DFT results

Task: estimate the r²SCAN result for ordered Mg0.5Zn0.5TeO3 (C2/c).
Answer: unit cell volume 574.8 Å³ and number of atoms in the cell 40

Q: What does r²SCAN give for L12 Mn3Sb?
A: The unit cell volume is 65.04 Å³, the number of atoms in the cell is 4 and the volume per atom is 16.26 Å³.

Task: estimate the PBEsol result for intermetallic MgFeRh4Al2 (P4/mmm).
Answer: unit cell volume (Z = 1) 106.9 Å³

Task: estimate the r²SCAN result for LiLa(CN2)2 (C2/c).
Answer: unit cell volume 398.4 Å³ and number of atoms in the cell 32

Q: What does PBEsol give for the hafnium niobium titanium carbide HfNb2TiC4 (P2/m)?
A: The unit cell volume is 88.34 Å³ and the number of formula units Z is 1.

Q: What does HSE06 give for Cr4BC (P4/mbm)?
A: The unit cell volume is 211.8 Å³ and the number of formula units Z is 4.

Task: estimate the HSE12s result for ordered HgSn0.5Ge0.5As2 (I-42m).
Answer: unit cell volume 428.9 Å³ and number of atoms in the cell 16

Q: What does PET-OMat-S (machine-learned potential) give for ordered CdTe0.5S0.25Se0.25 (Cm)?
A: The unit cell volume is 511.9 Å³, the number of atoms in the cell is 16 and the volume per atom is 31.99 Å³.

Q: What does SevenNet-l3i5 (machine-learned potential) give for ordered Sn0.2Ge0.8 (I-4m2)?
A: The unit cell volume is 516.5 Å³ and the number of atoms in the cell is 20.

Task: estimate the r²SCAN result for intermetallic Hf2NbTl (Cmcm).
Answer: unit cell volume (Z = 4) 332.9 Å³

Task: estimate the r²SCAN result for intermetallic LiIn (Pm-3m).
Answer: unit cell volume 38.69 Å³, number of atoms in the cell 2 and volume per atom 19.34 Å³

Task: estimate the r²SCAN result for Sn2AsP (P4/mmm).
Answer: unit cell volume 90.45 Å³ and number of formula units Z 1

Task: estimate the r2SCAN+SOC result for intermetallic Ti2Co (I4/mcm).
Answer: unit cell volume 176.7 Å³ and number of formula units Z 4

Q: What does PBE give for the palladium bismuth antimonide PdBiSb (P-1)?
A: The unit cell volume (Z = 2) is 149.4 Å³ and the volume per atom is 24.90 Å³.

Task: estimate the r²SCAN result for Hf2Si3Ge (Amm2).
Answer: unit cell volume 198.8 Å³ and number of formula units Z 2

Task: estimate the r²SCAN result for intermetallic Mn2Au3 (C2/m).
Answer: unit cell volume (Z = 2) 164.6 Å³

Q: What does r2SCAN+U give for the manganese platinum oxide MnPtO4 (P2_1/c)?
A: The unit cell volume (24 atoms) is 257.0 Å³ and the volume per atom is 10.71 Å³.

Task: estimate the r2SCAN+rVV10 result for the potassium calcium magnesium phosphide K2CaMgP2 (Ibam).
Answer: unit cell volume 664.3 Å³ and number of atoms in the cell 24

Q: What does PBEsol give for the europium hydride EuH2 (Fm-3m)?
A: The unit cell volume is 163.9 Å³ and the number of atoms in the cell is 12.

Q: What does r²SCAN give for intermetallic Zr4Ir2In5 (P2/m)?
A: The unit cell volume (11 atoms) is 234.5 Å³.

Q: What does r²SCAN give for intermetallic MoPd4 (I4/m)?
A: The unit cell volume is 148.1 Å³ and the number of atoms in the cell is 10.

Q: What does HSEsol give for AlB2-type YB2?
A: The unit cell volume is 35.43 Å³, the number of atoms in the cell is 3 and the volume per atom is 11.81 Å³.

Task: estimate the PET-OMat-S+D3(BJ) (machine-learned potential) result for WMo3Se4Te4 (Cm).
Answer: unit cell volume (24 atoms) 522.2 Å³

Q: What does r2SCAN+rVV10 give for the zinc aluminum arsenide Zn3Al2As4 (P-42m)?
A: The unit cell volume (9 atoms) is 188.6 Å³.

Q: What does r²SCAN give for intermetallic Sc2Fe3Ru (P6_3/mmc)?
A: The unit cell volume (12 atoms) is 181.6 Å³.

Task: estimate the r²SCAN result for intermetallic Ca3Ga5Al6 (Pmmn).
Answer: unit cell volume 571.8 Å³ and number of atoms in the cell 28

Q: What does r²SCAN give for the cesium thallium copper fluoride Cs2TlCuF6 (Fm-3m)?
A: The unit cell volume is 734.8 Å³, the number of atoms in the cell is 40 and the volume per atom is 18.37 Å³.

Q: What does r²SCAN give for Mg3MnSe4 (P2/c)?
A: The unit cell volume is 326.7 Å³, the number of atoms in the cell is 16 and the volume per atom is 20.42 Å³.

Q: What does PBEsol give for intermetallic TiTa2Ru (I4/mmm)?
A: The unit cell volume is 256.5 Å³, the number of formula units Z is 4 and the volume per atom is 16.03 Å³.

Task: estimate the r²SCAN result for intermetallic Nb2PtGa (Pmmm).
Answer: unit cell volume (4 atoms) 64.92 Å³

Task: estimate the r²SCAN result for intermetallic YPt2In (Fm-3m).
Answer: unit cell volume 309.1 Å³ and number of atoms in the cell 16

Task: estimate the TM result for the tungsten iron scandium nitride WFe2ScN (P4/mmm).
Answer: unit cell volume 63.25 Å³ and number of atoms in the cell 5